Computed values

zinc-blende GaAs in F-43m, (110) surface by r2SCAN => surface energy 0.72 J m⁻² [observed: surface energy = 0.73 J/m² (single crystal, (110) face, indentation bend fracture)]
orthorhombic Au2Cu(001) slab in Pnma, No. 62, 8.3 Å film by EAM (force field) => surface energy 1.61 J m⁻²
triclinic Mg2B2O5(10-2) slab, outermost layer O, subsurface O and Mg2B2O by r2SCAN => surface energy 0.60 J m⁻²
tetragonal Na3Cd5(101) slab in I-4m2, No. 119 by r²SCAN+rVV10 => surface energy 0.43 J m⁻²
orthorhombic Ca2NbO4(121) slab in Pbam, No. 55 by r2SCAN (remark: may be polar) => surface energy 1.02 J m⁻²
tetragonal Mo3Mn(100) slab in P4/mmm, No. 123 by r2SCAN => surface energy 2.83 J m⁻²
monoclinic WOF6(11-1) slab in Cm, No. 8 by r²SCAN+U+rVV10 => surface energy 0.09 J m⁻²
hexagonal SrCN2(10-10) slab in P63/mmc, No. 194 by r2SCAN => surface energy 0.54 J m⁻²
tetragonal Fe6GaGe(112) slab in P4/mmm, No. 123, outermost layer Fe6GaGe, subsurface Fe6GaGe by r2SCAN => surface energy 1.88 J m⁻²
CsO3Cl in R3m, (11-20) surface, 6.3 Å film by r2SCAN => surface energy 0.18 J m⁻²
Y2Co3Si5 in Ibam, (021) surface, ending in Y2Co3Si5 over Y2Co3Si5 by r2SCAN => surface energy 1.77 J m⁻²
triclinic LiGdHg14Be4Se20(01-1) slab in P1, No. 1 by r²SCAN+rVV10 => surface energy 0.40 J m⁻²
rhombohedral Te4I(11-23) slab in R-3m, No. 166 by r²SCAN+rVV10 (remark: perhaps lowered by a distortion) => surface energy 0.20 J m⁻²
rhombohedral Pb3Ir4O14(10-14) slab in R-3m, No. 166 by r2SCAN => surface energy 1.34 J m⁻²
tetragonal La3Ta2N6(101) slab in I4/mmm, No. 139, outermost layer TaN, subsurface N by r2SCAN => surface energy 1.33 J m⁻²
orthorhombic BaSn4(111) slab in Cmcm, No. 63 by r2SCAN => surface energy 0.38 J m⁻²